rhombohedral Y₃Te₂ (space group R3̄m) by r2SCAN+rVV10 → states at the Fermi level per eV per atom of its element (Y 4d) 0.82, states at the Fermi level per eV per atom of its element (Te 5s) 0.003, states at the Fermi level per eV per atom of its element (Te 5p) 0.064
Sc3Ti4 (space group P63/m) by r2SCAN meta-GGA → states at the Fermi level per eV per atom of its element (Sc 3d) 0.67, states at the Fermi level per eV per atom of its element (Ti 3d) 0.88